Calculated properties

At the SCAN level, CsMnBr3 (caesium manganese bromide) (#194) shows a unit cell volume (10 atoms) of 325.6 Å³.
According to MS-PBEl, IrMo2Rh (#65) has a unit cell volume (8 atoms) of 116.2 Å³.
According to SevenNet-0 (machine-learned potential), Cu2Se4Si (#121) has a unit cell volume of 319.3 Å³, a number of formula units Z of 2 and a volume per atom of 22.80 Å³.
According to HSE12s+SOC, V2SbS (R3m) has a unit cell volume (hexagonal axes, 12 atoms) of 187.9 Å³.